formula & space group & method & result \\
\hline
Sr2Zn3In & Fmmm & DFT-r2SCAN & Sr 4d contribution to N(E_F) in states per eV per Sr atom 0.79; Zn 3d contribution to N(E_F) in states per eV per Zn atom 0.007; In 5s contribution to N(E_F) in states per eV per In atom 0.032; In 5p contribution to N(E_F) in states per eV per In atom 0.99 \\
ZrRh3(110) on Cu2SnS3(010) & - & r2SCAN+rVV10 & shortest film–substrate distance 2.24 angstrom; interface dipole barrier -0.508 eV \\